{"compound": "cadmium zinc oxide Cd4ZnO5", "space_group": "R3m, #160", "method": "DFT-r2SCAN", "unit cell volume (hexagonal axes) [Å³]": 460.1, "number of formula units Z": 3, "volume per atom [Å³]": 15.34}
{"compound": "Al6Se5S", "space_group": "P3m1, #156", "method": "HSE06+D3", "unit cell volume [Å³]": 296.6, "number of formula units Z": 1}
{"compound": "cadmium tin oxide CdSnO2", "space_group": "P4/nmm, #129", "method": "PBE+D3(BJ)", "unit cell volume (8 atoms) [Å³]": 129.6, "volume per atom [Å³]": 16.20}
{"compound": "Ti2GeC MAX phase", "space_group": "P63/mmc, #194", "method": "r²SCAN+D3", "unit cell volume (8 atoms) [Å³]": 104.6, "volume per atom [Å³]": 13.08}
{"compound": "lithium ruthenium arsenide LiRuAs", "space_group": "P4/nmm, #129", "method": "DFT-r2SCAN", "unit cell volume [Å³]": 98.40, "number of atoms in the cell": 6}
{"compound": "nickel cadmium silicide Ni4Cd3Si3", "space_group": "Pm, #6", "method": "DFT (LDA)", "unit cell volume [Å³]": 141.4, "number of formula units Z": 1, "volume per atom [Å³]": 14.14}
{"compound": "sodium molybdenum indium fluoride NaMoIn2F6", "space_group": "Fm-3m, #225", "method": "HISS", "unit cell volume [Å³]": 651.0, "number of formula units Z": 4}
{"compound": "Ba2MgWS6", "space_group": "Fm-3m", "method": "DFT-r2SCAN", "unit cell volume [Å³]": 929.3, "number of formula units Z": 4}